According to r²SCAN+rVV10, K2AsH [Cmcm] has a lattice vibrational entropy at 50 K of 24.0 J/(mol K), a lattice vibrational entropy at 100 K of 61.6 J/(mol K), a lattice vibrational entropy at 200 K of 112.4 J/(mol K), a lattice vibrational entropy at 298 K of 145.6 J/(mol K), a lattice vibrational entropy at 600 K of 207.6 J/(mol K) and a lattice vibrational entropy at 1000 K of 255.2 J/(mol K).

At the r²SCAN level, Mn2CuZn9 [P-1] shows an energy above the convex hull of 58 meV per atom, an atomisation energy per atom of 2.01 eV per atom, a density of states at the Fermi level of 0.36 per eV per atom, a bare linear specific-heat coefficient γb of 10.2 mJ/(mol K²) and a density of 7.65 g/cm^3.

At the r²SCAN level, ZrRh4Zn2Ge [P4/mmm] shows an energy above the convex hull of 0.0 meV per atom, an atomisation energy per atom of 5.01 eV per atom, a density of states at the Fermi level of 0.20 per eV per atom, a bare linear specific-heat coefficient γb of 3.76 mJ/(mol K²) and a density of 10.22 g/cm^3.

According to r²SCAN, V6CoRu [Pm-3] has an energy above the convex hull of 33 meV per atom, an atomisation energy per atom of 5.10 eV per atom, a density of states at the Fermi level of 0.75 per eV per atom, a bare linear specific-heat coefficient γb of 14.16 mJ/(mol K²) and a density of 7.52 g/cm^3.